First-principles data

| crystal | space group | functional | result |
|---|---|---|---|
| HfSnMo2O10 | #2 | PBEsol | volume of the conventional unit cell 232.5 Å³; number of formula units Z 1 |
| SrCdSn | #186 | PET-OMat-S (machine-learned potential) | volume of the conventional unit cell (Z = 2) 178.8 Å³; volume per atom 29.79 Å³ |
| KNaCr2Te4 | #74 | r2SCAN | conventional cell volume 884.8 Å³; number of formula units Z 4 |
| PdNiSn2 | #164 | SevenNet-0 (machine-learned potential) | cell volume V 77.05 Å³; number of formula units Z 1; volume per atom 19.26 Å³ |
| LiCrVF6 | #150 | r²SCAN+U | cell volume V (Z = 3) 298.1 Å³ |
| Cr2SnC | R3m | MACE-MPA-0 (machine-learned potential) | cell volume V (hexagonal axes) 155.8 Å³; number of atoms in the cell 12 |
| KBr2 | #166 | r2SCAN | cell volume (hexagonal axes, Z = 6) 820.0 Å³ |
| Sn4Ge7Si | P3m1 | GFN1-xTB (tight binding) | unit-cell volume 319.9 Å³; number of formula units Z 1 |
| CdAl4Sb2As2Se | #6 | MACE-MPA-0 (machine-learned potential) | unit cell volume 539.1 Å³; number of atoms in the cell 20; volume per atom 26.96 Å³ |
| Ti4O | #221 | MACE-MPA-0 (machine-learned potential) | unit cell volume (Z = 1) 69.22 Å³ |
| Mg2MoO5 | #12 | r2SCAN | unit cell volume 448.0 Å³; number of formula units Z 4; volume per atom 14.00 Å³ |
| BaAu3Al2 | Cmcm | r2SCAN | volume of the unit cell 521.8 Å³; number of formula units Z 4 |
| Sr4Mg2SbAs3 | #8 | WC | volume of the conventional unit cell 594.5 Å³; number of formula units Z 2 |
| KO3Br | #11 | PBEsol | cell volume 183.9 Å³; number of atoms in the cell 10 |
| TiC | #65 | SCAN+rVV10 | cell volume V (Z = 2) 42.29 Å³ |
| Pd2CuAl3 | P-3m1 | PBEsol | volume of the unit cell (6 atoms) 82.20 Å³ |
| GeSiO4 | #4 | MACE-MPA-0 (machine-learned potential) | unit cell volume 190.4 Å³; number of formula units Z 2; volume per atom 15.87 Å³ |
| AgAl5 | #12 | PBEsol | cell volume 198.2 Å³; number of atoms in the cell 12 |
| ThRu2B2 | Fddd | r2SCAN | unit cell volume 594.4 Å³; number of atoms in the cell 40 |
| ScNb3 | #194 | r²SCAN+SOC | volume of the unit cell 158.2 Å³; number of formula units Z 2 |
| Mn2SeSO8 | #38 | CHGNet 0.3.0 (machine-learned potential) | cell volume V 318.8 Å³; number of formula units Z 2 |
| V3Te4 | P63/m | r²SCAN+rVV10 | cell volume (Z = 2) 364.3 Å³ |
| Ag2Se | #139 | PET-OMat-S (machine-learned potential) | unit cell volume 133.9 Å³; number of atoms in the cell 6; volume per atom 22.31 Å³ |
| Mn2O2(SeO4) | C2 | r²SCAN+U+rVV10 | volume of the conventional unit cell 203.6 Å³; number of atoms in the cell 18 |
| ordered Cd0.25Zn0.75S | #121 | r²SCAN+rVV10 | unit cell volume (16 atoms) 330.1 Å³ |
| KTiS2 | R-3m | r²SCAN+rVV10 | unit cell volume (hexagonal axes) 247.9 Å³; number of atoms in the cell 12 |
| In2Ga6Se5S3 | #156 | PET-OMat-S+D3(BJ) (machine-learned potential) | cell volume V 391.3 Å³; number of formula units Z 1; volume per atom 24.46 Å³ |
| Fe2ZrAl | #51 | r2SCAN | unit cell volume 123.6 Å³; number of atoms in the cell 8; volume per atom 15.45 Å³ |
| ilmenite-type ZnSnO3 | - | r2SCAN | conventional cell volume (hexagonal axes, Z = 6) 343.7 Å³ |
| CH6F6N3Bi | #166 | HSE06+D3 | unit cell volume (hexagonal axes) 1085 Å³; number of formula units Z 6 |
| CaMg8Rh4 | #139 | r2SCAN | unit cell volume (26 atoms) 479.7 Å³ |
| LuAlO3 | #160 | SevenNet-0 (machine-learned potential) | unit cell volume (hexagonal axes, 15 atoms) 171.4 Å³ |